Simulation summary

formula, symmetry, case, theory, remark, formation energy from the elements [eV atom⁻¹]
ordered Hf₁.₅Zr₂.₅C₂SO, No. 6, -, OFR2, doubtful: it includes the strain energy of another functional's geometry, -1.67
TlAlS₂, No. 140, -, HSE06, -, -0.92
HfTaZr, No. 74, -, vdW-DF3-opt2, doubtful: it includes the strain energy of another functional's geometry, 0.27
Sc₂CaSnO₆, No. 146, -, r²SCAN, -, -3.13
SrSc₂O₄, No. 227, -, r²SCAN, -, -3.60
Ga₇Sb₃As₄, No. 160, -, MACE-MPA-0 (machine-learned potential), -, -0.24
Ti3PtSe8, P-3m1, -, BEEF-vdW, doubtful: it relaxed to a cell whose proportions differ from the given one's by over 8%, -0.90
BaEuCu2Se2F2, P4mm, -, r²SCAN, doubtful: it includes the strain energy of another functional's geometry, -2.23
AuPb₄P₂, No. 12, -, r2SCAN+SOC, doubtful: it includes the strain energy of another functional's geometry, 0.10
LiDyS₂, No. 166, -, r²SCAN, -, -2.13
C₉H₁₈O₅, No. 4, -, r2SCAN+rVV10, -, -0.43
IrSi₃As₃, No. 31, -, r²SCAN, -, -0.29
C₂₈H₃₂CdO₉, No. 5, -, r2SCAN+D4, doubtful: it includes the strain energy of another functional's geometry, -0.38
Mg₈Ag₂Sn, No. 12, -, r²SCAN, -, -0.06
V2WCr, Immm, -, r²SCAN, -, 0.01
CsGdCdSe3, Cmcm, -, PBEsol, -, -1.37
YZrB₄, No. 191, superlattice with a 2 + 2 repeat, r2SCAN+rVV10, -, -0.88
C₂₁H₁₄O₅, No. 2, -, r2SCAN+rVV10, -, -0.21
ordered In₀.₂Al₀.₈P₀.₂As₀.₈, No. 44, -, MACE-MPA-0 (machine-learned potential), -, -0.45
LiGaS₂, No. 38, -, PET-OMat-S (machine-learned potential), -, -0.91
SnₓSi₁₋ₓO₂ (x = 0.881), No. 136, disordered solid solution, r²SCAN, -, -1.94
Hf₃Tc₂In, No. 123, -, r²SCAN, -, -0.51
LiZrCoGe, No. 216, -, r²SCAN, -, -0.50
SmIrPt, No. 74, -, PBEsol, -, -0.79